r²SCAN run on MoWO6 in P3 finished: magnetic moment = 0.00 μB per formula unit
r²SCAN run on PuPb2NaO6 in R3 finished: total spin moment = 1.0 μB per formula unit
r²SCAN run on Fe4K3S6 in C2/m finished: magnetic moment per formula unit = 0.00 μB
r2SCAN+SOC run on Cu3Au-type Ni3Pt finished: total magnetic moment = 2.77 μB/formula unit